DFT results

1. Zr3RhPt2Al3 (#189): DFT-r2SCAN Re(ε) at 633 nm 3.5, imaginary relative permittivity (2nk) at 633 nm 28
2. Mg12RuIn6 (#148): DFT-r2SCAN Re(ε) at 633 nm -20, imaginary relative permittivity (2nk) at 633 nm 30
3. CaAu12 (#139): DFT-r2SCAN Re(ε) at 633 nm -11, imaginary relative permittivity (2nk) at 633 nm 8.7
4. CaAg2Sn (#225): DFT-r2SCAN Re(ε) at 633 nm -0.35, imaginary relative permittivity (2nk) at 633 nm 36
5. SnIr2Te6 (#12): r2SCAN+rVV10 Re(ε) at 633 nm 9.9, imaginary relative permittivity (2nk) at 633 nm 17
6. Pt9Ga2Sn (#123): DFT-r2SCAN Re(ε) at 633 nm 9.7, imaginary relative permittivity (2nk) at 633 nm 50
7. LaYGe3 (#63): DFT-r2SCAN Re(ε) at 633 nm -2.0, imaginary relative permittivity (2nk) at 633 nm 17
8. Zr3Pd4P4 (#6): DFT-r2SCAN Re(ε) at 633 nm 10, imaginary relative permittivity (2nk) at 633 nm 22
9. Sc5Pd9Si7 (#174): DFT-r2SCAN Re(ε) at 633 nm 0.46, imaginary relative permittivity (2nk) at 633 nm 22
10. ZrTc2 (P63/mmc): DFT-r2SCAN Re(ε) at 633 nm -9.4, imaginary relative permittivity (2nk) at 633 nm 36
11. TaNb4B6 (Cmmm): DFT-r2SCAN Re(ε) at 633 nm 0.05, imaginary relative permittivity (2nk) at 633 nm 19
12. ZrRhAu (P63/mmc): DFT-r2SCAN Re(ε) at 633 nm 9.6, imaginary relative permittivity (2nk) at 633 nm 21